## UYRb$_2$Te$_4$ (space group #10)
r2SCAN+rVV10 results
total magnetic moment per formula unit: 0.00 μ_B

## Sn$_4$CuNi$_2$CoLi$_4$ (space group #11)
r2SCAN meta-GGA results
total magnetic moment per formula unit: 0.00 μ_B

## orthorhombic cobalt diselenide
r2SCAN+rVV10 results
total magnetic moment per formula unit: 1.00 μ_B

## LaCI (space group #12)
r2SCAN+rVV10 results
total magnetic moment per formula unit: 0.00 μ_B

## LaNiO2 (space group P4/mmm)
GAM results
total magnetic moment per formula unit: 0.03 μ_B

## NbTiBaTlO$_6$ (space group #160)
r2SCAN meta-GGA results
total magnetic moment per formula unit: 0.00 μ_B

## RbCrF4 (space group P4/mbm)
PBE+U results
total magnetic moment per formula unit: 0.00 μ_B

## ZnLi$_2$O$_2$ (space group #115)
HSE06 hybrid DFT results
total magnetic moment per formula unit: 0.00 μ_B

## Sn$_2$Au$_3$Ca (space group #62)
r2SCAN meta-GGA results
total magnetic moment per formula unit: 0.00 μ_B

## Ba6Sr2Ag (space group P-6m2)
r2SCAN meta-GGA results
total magnetic moment per formula unit: 0.00 μ_B

## Pd$_2$PuGeSi (space group #107)
r2SCAN meta-GGA results
total magnetic moment per formula unit: 0.00 μ_B

## NiPt$_2$Lu (space group #123)
DFT-LDA results
total magnetic moment per formula unit: 0.26 μ_B

## SnTi$_4$Sb (space group #187)
r2SCAN meta-GGA results
total magnetic moment per formula unit: 1.06 μ_B

## Mn3Ir (space group P63/mmc)
r2SCAN meta-GGA results
total magnetic moment per formula unit: 4.01 μ_B

## double perovskite barium manganese tungstate
LDA+U results
remark: not the ground state
total magnetic moment per formula unit: 5.0 μ_B

## MnTcO3 (space group R-3)
r2SCAN+U results
total magnetic moment per formula unit: 2.0 μ_B

## Fe6In2B (space group P-62m)
HISS results
remark: another spin order may be lower
total magnetic moment per formula unit: 16.21 μ_B

## Co2AlGe (space group Fm-3m)
BEEF-vdW results
total magnetic moment per formula unit: 1.21 μ_B

## CdOI2 (space group P-1)
r2SCAN+rVV10 results
total magnetic moment per formula unit: 0.00 μ_B

## IrTa3O9 (space group P6322)
r2SCAN meta-GGA results
total magnetic moment per formula unit: 0.00 μ_B

## MnSc$_2$Se$_4$ (space group #227)
GGA-PBE results
remark: other calculations of this phase find no net moment
total magnetic moment per formula unit: 5.00 μ_B

## Pd$_5$Y$_3$ (space group #63)
r2SCAN meta-GGA results
total magnetic moment per formula unit: 0.00 μ_B

## ottemannite Sn2S3 (space group Pnma)
HSE06+D3 results
total magnetic moment per formula unit: 0.00 μ_B

## AlHfTa5O16 (space group P2)
r2SCAN meta-GGA results
total magnetic moment per formula unit: 0.00 μ_B

## Tc6IrSi (space group P-6m2)
r2SCAN meta-GGA results
total magnetic moment per formula unit: 0.00 μ_B

## Li$_7$NBr$_4$ (space group #44)
r2SCAN meta-GGA results
total magnetic moment per formula unit: 0.00 μ_B

## Mo$_2$V$_2$C$_3$ (space group #12)
r2SCAN meta-GGA results
total magnetic moment per formula unit: 0.00 μ_B

## Zr$_2$PTe$_2$ (space group #166)
vdW-DF3-opt2 results
total magnetic moment per formula unit: 0.00 μ_B

## Au$_6$PtCoMn (space group #8)
r2SCAN+rVV10 results
remark: another spin order may be lower
total magnetic moment per formula unit: 6.53 μ_B

## α-MgLiP
r2SCAN+rVV10 results
total magnetic moment per formula unit: 0.00 μ_B

## La3Pd2Ge2 (space group Immm)
r2SCAN meta-GGA results
total magnetic moment per formula unit: 0.00 μ_B

## Cd$_2$Ni$_3$Mn$_3$C$_2$ (space group #99)
GGA-PBE results
remark: another spin order may be lower
total magnetic moment per formula unit: 6.30 μ_B